Simulation summary

NaCuF4 (P-3) | DFT-r2SCAN (remark: the magnetic order is undecided) | magnetic moment: 0.67 μB per formula unit
rhombohedral Li₄Cr₃NiO₈ (#166) | WC (remark: not the ground state) | total spin moment per formula unit: 10.00 μB
rhombohedral CaAs₂O₆ (#146) | DFT-r2SCAN | total magnetic moment: 0.00 μB/formula unit
rhombohedral CdGa₃₀P₃₀S (#146) | r²SCANh | magnetic moment: 0.00 μB per formula unit
tetragonal Y₂NiAl₄Ge₂ (#139) | DFT-r2SCAN | magnetic moment: 0.00 μB/formula unit
La2YMgO5Cl (P21/c) | r²SCAN+rVV10 | total magnetic moment per formula unit: 0.00 μB
rhombohedral NiScO₂ (#166) | r²SCAN+U | magnetic moment: 0.00 μB per formula unit
tetragonal Mn₂PtPd (#123) | DFT-PBE (remark: not the ground state) | net moment: 8.97 μB/formula unit
trigonal Fe₂Ni (#164) | DFT-PBEsol | net moment per formula unit: 5.79 μB
triclinic K₂PbCrCl₆ (#2) | r²SCAN+U+rVV10 | magnetic moment per formula unit: 0.00 μB
rhombohedral Sr₂PbSnTe₄ (#166) | r²SCAN+rVV10 | magnetic moment: 0.00 μB/formula unit
cubic BaSrMgWO₆ (#216) | DFT-r2SCAN | total magnetization: 0.00 μB per formula unit
huntite-type yttrium aluminium borate | DFT-PBE | total magnetic moment per formula unit: 0.00 μB
Ba2CdPuS5 (Cmc21) | r²SCAN+rVV10 | magnetic moment: 4.00 μB/formula unit
CsPd3PbSe2 (R-3m) | DFT-r2SCAN (remark: the magnetic order is undecided) | magnetic moment: 0.90 μB/formula unit
orthorhombic Ca₃Pt (#62) | DFT-r2SCAN | magnetic moment per formula unit: 0.00 μB
tetragonal Pa₂HfSiN₂ (#119) | DFT-r2SCAN | total magnetization: 0.00 μB per formula unit
rhombohedral Mg₈ScIr₇F₄₈ (#148) | DFT-r2SCAN (remark: the magnetic order is undecided) | net magnetic moment: 8.00 μB/formula unit
CdBe4Te5 (Cmc21) | r²SCAN+rVV10 | magnetic moment: 0.00 μB/formula unit
orthorhombic CoInSn₂ (#74) | DFT-r2SCAN | net magnetic moment: 0.00 μB per formula unit
orthorhombic Be₃SeBr₄ (#24) | DFT-PBE | magnetic moment: 0.00 μB per formula unit
cubic LuGa₃ (#221) | DFT-r2SCAN | magnetic moment: 0.00 μB/formula unit
hexagonal Fe₆ZnInH₂ (#187) | DFT-r2SCAN | total magnetic moment per formula unit: 15.37 Bohr magnetons
tetragonal CrFeAl₄ (#123) | DFT-r2SCAN | magnetic moment: 0.00 μB/formula unit